First-principles data

Rb2NaAuO (space group P4/mmm) | PBEsol+D3 | volume of the conventional unit cell 134.6 Å³ | number of atoms in the cell 5